Computed values

r²SCAN run on Al₆CoTiW in P2 finished: near-Fermi-level density of states (DOS, window half-width ≈ 0.2 eV) = 0.552 states/eV per atom
r²SCAN run on Al₃Ca₂MgNi₄ in P4̄m2 finished: near-Fermi-level density of states (DOS, window half-width ≈ 0.2 eV) = 0.509 states/eV per atom